Simulation summary

cubic GeTe(110) on rhombohedral B6As(10-11) by r2SCAN+rVV10 with HSE06 band edges -> valence offset (film less substrate) 1.93 eV, conduction offset (film less substrate) -1.18 eV